Calculated properties

Calculations on In4S3 in Pnnm (temperature: 600, bands: hse06, carriers: holes, doping: 19) with strained cells' levels (r2SCAN, without spin-orbit coupling) yield a deformation potential E_def of the valence band of 2.7 eV.
With DFT (r2SCAN), we obtain for molybdenum diphosphide in Cmc21 an unscreened Drude ħω_p of 2.09 eV, a minimum unscreened plasma energy over polarizations of 1.80 eV, an interband transition threshold of 0.54 eV, a solar absorptance of an opaque sample of 54 %, a fraction of daylight transmitted by a 10-nm-thick film of 21 % and a width of the hyperbolic region of 0.03 eV.
Calculations on a small hole polaron in Ba4Ga2O7 in P21/c with DFT (r2SCAN) yield a trapping energy E_trap of 0.75 eV, an Et − Ev of 2.09 eV and a lattice deformation energy of 1.34 eV.
With DFT (r2SCAN), we obtain for Al3C2N in P63/mmc a cell volume per atom of 10.9 Å³ per atom.
With r2SCAN+rVV10 with HSE06 band edges, we obtain for antisite selenium on the cadmium sublattice (Se_Cd) in ordered CdTe0.75Se0.25 in R3m (site 3a at 0 0 0.74, in the growth that favours it most) (remark: further charges may be stable) a defect formation energy of the +2 charge state for EF at the valence band edge of 1.81 eV, a defect formation energy of the +1 charge state for EF at the valence band edge of 1.74 eV and a defect formation energy of the 0 charge state for EF at the valence band edge of 1.90 eV.
Calculations on Rb2Tl2RhO6 in C2/m with DFT (r2SCAN) yield a number of 4p electrons per rubidium atom in filled states of 5.9, a normalized first moment of the occupied Rb 4p projected density of states about EF of -10.71 eV, a number of 6s electrons per thallium atom in filled states of 0.9, a normalized first moment of the occupied Tl 6s projected density of states about EF of -5.41 eV, a number of 6p electrons per thallium atom in filled states of 0.7 and a normalized first moment of the occupied Tl 6p projected density of states about EF of -3.67 eV.
With DFT (r2SCAN), we obtain for Fe8As in I4/mmm an ε2 at 3 eV excluding the intraband (Drude) term of 15 and an ε2 at 5 eV excluding the intraband (Drude) term of 6.5.
With hybrid DFT (HSE06), we obtain for LaHBrCl in R3m a calculated minimum direct band gap of 5.23 eV and a calculated E_gap with SO coupling of 5.14 eV.
With HISS, we obtain for MgCoNiIn in F-43m a density of states N(E) averaged over approximately EF ± 0.4 eV of 0.279 states/eV per atom, a spin polarization around the Fermi energy of -7.35 % and a largest atomic spin magnetic moment of 1.833 μB.
Calculations on titanite-type CaGe2O5 in C2/c (-3% uniaxial strain along [010], other dimensions held) with DFT (r2SCAN) yield an E_strain of 10.38 meV atom⁻¹ and a tension-positive uniaxial stress of -9.921 GPa.
With r2SCAN with spin–orbit coupling, we obtain for holes in Ba2Ag2ZnO2Se2 in Cmce a Seebeck coefficient (1e+18 cm⁻³ doping, 900 K) of 681 μV/K, a Seebeck coefficient (1e+19 cm⁻³ doping, 900 K) of 484 μV/K, a Seebeck coefficient (1e+20 cm⁻³ doping, 900 K) of 291 μV/K and a Seebeck coefficient (1e+21 cm⁻³ doping, 900 K) of 124 μV/K.
Calculations on Fe2Mo3O12 in P-1 with r2SCAN+U yield a DOS effective mass md* of the conduction band of 13 m0, an electron effective density of states (Nc) at 300 K of 1.1e+21 cm⁻³, a CB1–CB2 separation within the CBM spin channel of 0.04 eV, a hole effective mass of 32 m0, a hole density-of-states effective mass of 9.5 m0 and an effective density of states in the valence band at 300 K of 7.4e+20 cm⁻³.